Simulation summary

Crystal  Space group  System  Functional  Thin-film refractive index (n) at λ = 365 nm  k_film(365 nm)
Cd5 Co4 Ni1  #123  gap: HSE06, wavelength: 365, period: 100, width: 30, height: 150  r2SCAN, with independent particles  2.34  2.67